{"compound": "MgB2O4", "space_group": "Pbcn", "method": "r2SCAN, harmonic", "softest optical mode frequency at the Γ point (r2SCAN, negative for an unstable mode) [cm-1]": 90, "highest zone-centre mode frequency from r²SCAN, neglecting LO–TO splitting [cm-1]": 1595, "lowest cell-doubling phonon frequency (r2SCAN, negative if imaginary) [cm-1]": 43, "frequency of the most unstable phonon mode from r2SCAN (negative, or 0 if all modes are stable) [cm-1]": 0, "ω_max (r2SCAN) [cm-1]": 1595, "r²SCAN mean phonon frequency [cm-1]": 615}
{"compound": "Ni2Se3", "space_group": "P-31c", "method": "r2SCAN", "theoretical bandgap [eV]": 0.00}
{"compound": "amorphous Si86Y14 oxide", "method": "r2SCAN", "remark": "a learned potential made the glass", "total dielectric constant (electronic + ionic)": 5.526}
{"compound": "Y3Sc2Cu3", "space_group": "Immm", "method": "r2SCAN", "width of the hyperbolic region [eV]": 0.00, "⟨ε2^inter⟩ (800–2500 nm)": 37}